Formula  Symmetry  Method  Density [g/cm³]  Energy above competing phases [meV/atom]  Cohesive energy [eV/atom]
MgCd2Se3  Imm2, no. 44  r²SCAN+rVV10  4.88  8  3.06